Simulation summary

magnesium–phosphorus complex in Ga35In1N36; VASP (PBE); defect level (VBM = 0): 0.5934 eV; deep-level transient spectroscopy (DLTS) peak temperature: 275 K; E_PL: 2.37 eV; radiative capture coefficient for electrons: 1.53 10⁻¹³ cm³/s
AgHg2AlSe4 in I-42m; r²SCAN+D4; computed band gap: 0.46 eV